Calculations on GaPOS3 (space group P1) with r2SCAN meta-GGA yield a NLO coefficient d_powder of 13.8 pm/V, a maximum SHG coefficient d for parallel pump and harmonic polarizations of 28.9 pm/V and a Miller coefficient of 0.347 pm/V.
Calculations on triclinic BaAg2SiSeS3 (space group P1) with r2SCAN meta-GGA yield a NLO coefficient d_powder of 6.31 pm/V, a maximum SHG coefficient d for parallel pump and harmonic polarizations of 10.4 pm/V and a Miller coefficient of 0.057 pm/V.